First-principles data

Tb₂Fe₃Si₅ (terbium iron silicide) (P4/mnc, tetragonal); r²SCAN+DMFT at 600 K with a fixed double counting (remark: 4f levels left out); T_vis of a 10 nm metal film from DMFT: 22 %; energy gap of the paramagnetic phase in the DMFT optical-response calculation: 0.0 eV; DMFT optical spectral weight below 0.5 eV relative to band theory: 92 %; DMFT absorption coefficient at 5000 nm: 15.8 per μm; DMFT reflectance at 5000 nm: 74 %; DMFT solar absorptance of a flat surface: 49.4 %